DFT results

compound, symmetry, functional, unit cell volume (Z = 2) [Å³], volume per atom [Å³]
TlGaSeTe, P-3m1, PBE+D3(BJ), 238.1, 29.77